Computed values

Compound & Space group & Functional & Minimum vertical gap E$_{g}$,dir of the model's initial r²SCAN bands [eV] & observed \\
\hline
triclinic Mo$_{3}$ZnS$_{4}$ & P1, No. 1 & r2SCAN & 1.30 & - \\
orthorhombic CuNaTe & Pnma, No. 62 & r2SCAN & 1.06 & - \\
tetragonal Li$_{2}$CN$_{2}$ & I4/mmm, No. 139 & r2SCAN & 4.08 & - \\
orthorhombic MgLuCsS$_{3}$ & Cmcm, No. 63 & r2SCAN & 3.34 & - \\
orthorhombic CuBr & Cmcm, No. 63 & r2SCAN & 1.52 & CuBr (F-43m): band gap = 3.08 eV \\
tetragonal Al$_{2}$HgS$_{4}$ & I$\bar{4}$, No. 82 & r2SCAN & 2.66 & - \\
rhombohedral Ca$_{2}$PI & R$\bar{3}$m, No. 166 & r2SCAN & 2.26 & - \\
Cs2AgIrF6 & Fm-3m & r2SCAN & 2.08 & - \\
tetragonal WCd$_{3}$Cu$_{4}$S$_{8}$ & I$\bar{4}$m2, No. 119 & r2SCAN & 0.80 & - \\
tetragonal BiOBr & - & r2SCAN & 2.79 & smallest direct gap = 3.0 eV (293 K, optical absorption) \\